Simulation summary

crystal & symmetry & theory & result \\
\hline
ZnNiO2 & Cm & PBEsol & cell volume V 89.99 Å³; number of formula units Z 2 \\
BaRbCl3 & R3c & r2SCAN+rVV10 & volume of the unit cell (hexagonal axes) 1135 Å³; number of atoms in the cell 30 \\
RuLaSi3 & I4mm & r2SCAN & unit-cell volume (10 atoms) 181.2 Å³; volume per atom 18.12 Å³ \\
Mo3Nb6Ti & P21/m & r2SCAN & unit cell volume 340.8 Å³; number of atoms in the cell 20 \\
Zn2SSe & Ima2 & PET-MAD-S 1.6 (machine-learned potential) & conventional cell volume (32 atoms) 676.1 Å³ \\
Rh3BaGe2 & Imma & PBEsol & volume of the unit cell 426.0 Å³; number of formula units Z 4; volume per atom 17.75 Å³ \\
Fe4Ni & I4/mmm & MEAM (force field) & volume of the conventional unit cell (Z = 2) 117.0 Å³ \\
V3S2 & R32 & PBEsol & volume of the unit cell (hexagonal axes, 15 atoms) 207.6 Å³ \\